First-principles data

| formula | symmetry | theory | result |
|---|---|---|---|
| Si3B3O9N | R32, no. 155 | r²SCAN | unit cell volume (hexagonal axes, Z = 3) 993.1 Å³ |
| Pt2Ir2GeSi3 | Pm, no. 6 | GGA-PBE | unit cell volume 122.4 Å³; number of formula units Z 1; volume per atom 15.30 Å³ |
| BaIrRhB2 | F222, no. 22 | HSEsol | volume of the conventional unit cell (Z = 4) 342.0 Å³; volume per atom 17.10 Å³ |
| Sc2YN3 | Immm, no. 71 | PET-OMat-S (machine-learned potential) | cell volume V 151.5 Å³; number of formula units Z 2 |
| tetradymite-type Sb2Te2Se | R-3m, no. 166 | r2SCAN+rVV10 | conventional cell volume (hexagonal axes, Z = 3) 468.0 Å³ |
| Nb3Co8 | C2/m, no. 12 | SevenNet-0 (machine-learned potential) | unit cell volume 270.8 Å³; number of atoms in the cell 22; volume per atom 12.31 Å³ |
| Sc2WC2Br | P-6m2 | r²SCAN | volume of the conventional unit cell 83.94 Å³; number of formula units Z 1 |
| Sr8Ga16S31 | P1, no. 1 | r²SCAN | volume of the unit cell (Z = 1) 1316 Å³; volume per atom 23.93 Å³ |
| MoB3P5 | P3m1, no. 156 | r²SCAN | unit cell volume 118.5 Å³; number of atoms in the cell 9 |
| Mg2GaBiO6 | R3, no. 146 | r²SCAN | volume of the conventional unit cell (hexagonal axes, Z = 3) 328.1 Å³ |
| Cs2MgPdF6 | I4/mmm, no. 139 | r2SCAN+rVV10 | volume of the unit cell (Z = 2) 332.2 Å³ |
| CsTlSr2Cl6 | I4/mmm | r²SCAN | volume of the conventional unit cell (Z = 4) 1187 Å³; volume per atom 29.67 Å³ |
| Cs8(SH)4(SeH)3F | Pm, no. 6 | r2SCAN+rVV10 | conventional cell volume (23 atoms) 623.1 Å³ |
| Pb7S3Se3Te | R3m, no. 160 | GGA-PBEsol | volume of the conventional unit cell (hexagonal axes) 1170 Å³; number of atoms in the cell 42 |
| B2 TiRh | - | GGA-PBEsol | cell volume 28.95 Å³; number of formula units Z 1 |
| Mg2AgInS4 | Cm | GGA-PBEsol | cell volume (Z = 2) 369.8 Å³ |